{"compound": "spinel zinc thiochromite", "method": "r2SCAN", "√⟨u²⟩ per Cartesian component for Zn at 0 K [angstrom]": 0.044, "√⟨u²⟩ per Cartesian component for Cr at 0 K [angstrom]": 0.040, "√⟨u²⟩ per Cartesian component for S at 0 K [angstrom]": 0.047}
{"compound": "Sr2ScGaO5", "space_group": "Ima2", "method": "r2SCAN", "√⟨u²⟩ per Cartesian component for Sr at 0 K [angstrom]": 0.041, "√⟨u²⟩ per Cartesian component for Sc at 0 K [angstrom]": 0.040, "√⟨u²⟩ per Cartesian component for Ga at 0 K [angstrom]": 0.037, "√⟨u²⟩ per Cartesian component for O at 0 K [angstrom]": 0.060}